First-principles data

Co2Pd [I4/mmm] by MEAM (force field) → cell volume V 73.77 Å³, number of atoms in the cell 6
KLaCd$_{2}$Te$_{4}$ [P$\bar{3}$m1] by r2SCAN+rVV10 → cell volume V 293.4 Å³, number of formula units Z 1
WZ indium(III) phosphide by GGA-PBE → cell volume V (4 atoms) 105.8 Å³
Rb$_{4}$PF [P$\bar{6}$m2] by PBE+D3(BJ) → cell volume V (Z = 1) 196.4 Å³